First-principles data

PET-OMat-S (machine-learned potential) predicts that RhIr3Sr2 (space group #166) (remark: without LO-TO splitting) has an ω_max(Γ) of 181 cm^-1.